Simulation summary

Crystal	Space group	Method	Net moment [μB per formula unit]
PbCd2V2O8	R-3m	PBE+U	0.00